[HSE06] AlZnAu₂Mg in P3m1, #156: unit-cell volume = 91.30 Å³, number of formula units Z = 1, volume per atom = 18.26 Å³